Computed values

Within r2SCAN, Cr4Mn5Al [P4/mmm] is found to have an unscreened free-carrier plasma energy ħω_p of 4.00 eV, a smallest principal value of unscreened ħω_p of 2.64 eV, a first (lowest) plasmon energy of 16.11 eV, a solar energy absorption of an opaque layer of 50 %, a visible transmittance T_vis at a film thickness of 10 nm of 32 % and a hyperbolic bandwidth of 0.00 eV. Within r2SCAN, Ti2Mn2Rh2GaAl [P-4m2] is found to have a pressure derivative of the band gap of -8.6 meV/GPa, a computed band gap volume deformation potential of 1.29 eV, a computed dE_g^dir/d ln V of 0.91 eV, a logarithmic volume derivative of the magnetic moment of 0.87 and a K of 150 GPa.